First-principles data

Formula, Space group, Method, Remark, Result
LiCa2Ni2, R-3m, DFT (r2SCAN), the magnetic order is undecided, total magnetic moment 0.39 μB per formula unit
Cs2MgH4, I4/mmm, r2SCAN+rVV10, -, total spin moment per formula unit 0.00 μB